Simulation summary

CsBaMnCrN4 (Pbcm)
functional: r2SCAN
unit-cell volume (32 atoms): 562.2 Å³
volume per atom: 17.57 Å³